We ran GAM on LiClF2 (P63/mmc) and found that its lowest optical phonon at the zone centre (negative if imaginary) is -59.79 cm⁻¹.

When a-Si92.9H7.1 (2.4 g/cm3) is calculated with r2SCAN+rVV10 (remark: a learned potential made the glass; this method failed its lab check; its conductivities tend to be low), the Allen-Feldman thermal conductivity (100 K) is 0.436 W/(m K), the Allen-Feldman thermal conductivity (150 K) is 0.570 W/(m K), the Allen-Feldman thermal conductivity (200 K) is 0.648 W/(m K), the Allen-Feldman thermal conductivity (250 K) is 0.695 W/(m K), the Allen-Feldman thermal conductivity (400 K) is 0.757 W/(m K) and the Allen-Feldman thermal conductivity (500 K) is 0.774 W/(m K).